Computed values

| formula | symmetry | functional | result |
|---|---|---|---|
| AuTl2As | P63/mmc | DFT-PBEsol | unit cell volume (8 atoms) 213.7 Å³; volume per atom 26.71 Å³ |
| monoclinic Al2LuSbTe6 | Pm, No. 6 | r2SCAN+D3 | unit cell volume (20 atoms) 653.8 Å³; volume per atom 32.69 Å³ |
| cubic Ni-In compound NiIn4 | Im-3m, No. 229 | optB88-vdW | unit cell volume 240.9 Å³; number of atoms in the cell 10 |
| CuAu-ordered AlCuSe2 | P-4m2, No. 115 | DFT (LDA) | unit cell volume (Z = 1) 82.77 Å³ |
| hexagonal neodymium nickel antimonide NdNiSb | P63/mmc, No. 194 | DFT-r2SCAN | unit cell volume 136.3 Å³; number of atoms in the cell 6 |
| monoclinic As3Ga3InN | Pm, No. 6 | r2SCAN+D3(BJ)-ATM | unit cell volume 163.7 Å³; number of formula units Z 1 |
| orthorhombic calcium sulfide CaS2 | Cmcm, No. 63 | DFT-r2SCAN | unit cell volume 294.6 Å³; number of atoms in the cell 12 |
| monoclinic AgAs4Ca2Cd2Mg | C2/m, No. 12 | DFT-r2SCAN | unit cell volume (40 atoms) 938.4 Å³ |
| monoclinic barium tin sulfide BaSnS2 | Pm, No. 6 | DFT-r2SCAN | unit cell volume (Z = 1) 114.0 Å³ |
| tetragonal yttrium copper germanide YCu2Ge2 | I4/mmm, No. 139 | DFT-r2SCAN | unit cell volume 166.9 Å³; number of atoms in the cell 10 |
| antifluorite K2Te | - | r2SCAN+rVV10 | unit cell volume (Z = 4) 535.4 Å³; volume per atom 44.62 Å³ |
| monoclinic Mg-Ru-Zn compound MgRu8Zn | P2/m, No. 10 | DFT-r2SCAN | unit cell volume 278.6 Å³; number of formula units Z 2 |